Formula & Space group & Theory & Remark & Alloy formation enthalpy from the Fm-3m parent compounds ScN and AlN [meV/atom] \\
\hline
Sc₃AlN₄ & Pm-3m & DFT-PBE & doubtful: it includes the strain energy of another functional's geometry & 114.4 \\